FeLi<sub>6</sub>Br<sub>8</sub> (I4/mmm)
functional: r²SCAN+U
electron density of states mass: 15 m_e
effective density of conduction states at 300 K: 1.4e+21 per cm³
distance to the next conduction band of its spin: 0.21 eV
hole density of states mass: 20 m_e
effective density of valence states at 300 K: 2.2e+21 per cm³
distance to the next valence band of its spin: 0.05 eV